{"formula": "CaS₂Se₂Y₂", "sg": "P2/m", "xc": "r²SCAN", "total spin moment [μB/formula unit]": 0.00}
{"formula": "Ta2Mo4C3N3", "sg": "Imm2", "xc": "r²SCAN", "total spin moment [μB/formula unit]": 0.00}
{"formula": "Er2Pt2O7", "sg": "Fd-3m", "xc": "r²SCAN", "remark": "4f moments left out", "total spin moment [μB/formula unit]": 0.00}
{"formula": "O₃TiTl₂", "sg": "Pnma", "xc": "r²SCAN+rVV10", "total spin moment [μB/formula unit]": 0.00}
{"formula": "Al2CrN3", "sg": "Cmc21", "xc": "PBEsol", "remark": "the magnetic order is undecided", "total spin moment [μB/formula unit]": 3.0}
{"formula": "As₂Ba₂Zn", "sg": "Ibam", "xc": "PBEsol", "total spin moment [μB/formula unit]": 0.00}
{"formula": "N₄Sc₂TiW", "sg": "Pmmn", "xc": "r²SCAN", "total spin moment [μB/formula unit]": 0.00}
{"formula": "Si3As4", "sg": "P-43m", "xc": "r²SCAN+rVV10", "total spin moment [μB/formula unit]": 0.00}
{"formula": "Al₄HLi₄Si₄", "sg": "R3m", "xc": "r²SCAN", "remark": "the magnetic order is undecided", "total spin moment [μB/formula unit]": 0.77}
{"formula": "HfNTi₃", "sg": "Pm3̄m", "xc": "r²SCAN", "total spin moment [μB/formula unit]": 0.00}
{"formula": "Fe₂Ga₂Ge", "sg": "C2/m", "xc": "HSE06", "remark": "not the ground state", "total spin moment [μB/formula unit]": 5.16}
{"formula": "NaS₂Zr", "sg": "P6₃/mmc", "xc": "PBE", "total spin moment [μB/formula unit]": 0.00}
{"formula": "FeHf₁₀Sb₅", "sg": "I422", "xc": "PBE", "remark": "other calculations of this phase find no net moment", "total spin moment [μB/formula unit]": 1.30}
{"formula": "CaLiN₃Np", "sg": "P2₁/m", "xc": "r²SCAN", "total spin moment [μB/formula unit]": 0.00}
{"formula": "Cs₃F₆Ti", "sg": "I4/mmm", "xc": "r²SCAN", "remark": "another spin order may be lower", "total spin moment [μB/formula unit]": 1.0}
{"formula": "KNbO₆W", "sg": "Ima2", "xc": "r²SCAN+rVV10", "total spin moment [μB/formula unit]": 0.00}
{"formula": "Au₂Mn₂Ti", "sg": "I4/mmm", "xc": "r²SCAN", "total spin moment [μB/formula unit]": 0.00}
{"formula": "Au₂Ge₃La₂", "sg": "Cmcm", "xc": "r²SCAN", "total spin moment [μB/formula unit]": 0.00}
{"formula": "TiMn2B2", "sg": "I4/mmm", "xc": "r²SCAN", "total spin moment [μB/formula unit]": 0.00}
{"formula": "AlMn₂Pd₂", "sg": "I4/mmm", "xc": "r²SCAN", "total spin moment [μB/formula unit]": 0.00}
{"formula": "VMoO5", "sg": "P4/n", "xc": "mBEEF", "remark": "doubtful; other calculations of this phase find no net moment", "total spin moment [μB/formula unit]": 1.00}
{"formula": "spinel CdSc₂Se₄", "xc": "r²SCAN+rVV10", "total spin moment [μB/formula unit]": 0.00}
{"formula": "Lu₄O₁₂RhSc₂", "sg": "P1", "xc": "HSE06", "remark": "another spin order may be lower", "total spin moment [μB/formula unit]": 3.00}
{"formula": "HfGeO₄ (hafnium germanate)", "sg": "P1", "xc": "r²SCAN", "total spin moment [μB/formula unit]": 0.00}
{"formula": "F₃LiPb", "sg": "R3̄c", "xc": "r²SCAN", "total spin moment [μB/formula unit]": 0.00}
{"formula": "CsMnO₄Rb₂", "sg": "I4̄2m", "xc": "SCAN0", "remark": "other calculations of this phase find no net moment", "total spin moment [μB/formula unit]": 2.0}
{"formula": "AgCuTe₃Th", "sg": "Cmcm", "xc": "r²SCAN+rVV10", "total spin moment [μB/formula unit]": 0.00}
{"formula": "Cd2NiC10N4O8H14Cl4", "sg": "P-1", "xc": "r²SCAN+rVV10", "remark": "another spin order may be lower", "total spin moment [μB/formula unit]": 2.00}
{"formula": "Ag₆In₆La", "sg": "P4/nbm", "xc": "r²SCAN", "total spin moment [μB/formula unit]": 0.00}
{"formula": "CaMg₂Si₂", "sg": "P4/mmm", "xc": "r²SCAN", "total spin moment [μB/formula unit]": 0.00}
{"formula": "Mn2Co2IrPtAl2", "sg": "P-4m2", "xc": "r²SCAN", "total spin moment [μB/formula unit]": 9.22}
{"formula": "Br₄CuNaRb", "sg": "I4̄m2", "xc": "LDA", "total spin moment [μB/formula unit]": 0.00}